First-principles data

DFT (r2SCAN) predicts that trigonal Hf$_2$N$_3$Ra in P$\bar{3}$m1 has a cell volume of 88.50 Å³ and a number of atoms in the cell of 6.
rev-vdW-DF2 predicts that trigonal MoPt$_4$S$_6$Se$_4$ in P3m1 has a volume of the unit cell of 290.6 Å³ and a number of atoms in the cell of 15.
PET-OMAD-S (machine-learned potential) gives tetragonal AsGaInSb in P4mm a cell volume V of 100.5 Å³, a number of atoms in the cell of 4 and a volume per atom of 25.13 Å³.
DFT (PBEsol) gives monoclinic Ag$_3$Mg$_2$Si$_4$Sr$_2$Zn in Cm a conventional cell volume (Z = 2) of 478.4 Å³ and a volume per atom of 19.94 Å³.
MS2 gives orthorhombic GeSi in Pmma a cell volume V (4 atoms) of 85.42 Å³.
DFT (r2SCAN) gives Rh2GaAs in Pmc21 a cell volume V (8 atoms) of 122.4 Å³.
CHGNet 0.3.0 (machine-learned potential) predicts that tetragonal hafnia in P4$_2$/nmc has a cell volume V (6 atoms) of 68.03 Å³ and a volume per atom of 11.34 Å³.
DFT (PBE) predicts that cubic AlGe$_2$O$_6$Ta in Fm$\bar{3}$m has a unit cell volume of 463.4 Å³ and a number of atoms in the cell of 40.